30 nm of Ge with 1×10²⁰ cm⁻³ Ga on 1×10¹⁷ cm⁻³ P, after 55 s at 680 °C by VASP (r²SCAN) with the Fermi model -> active surface doping concentration 10.0 10¹⁹ cm⁻³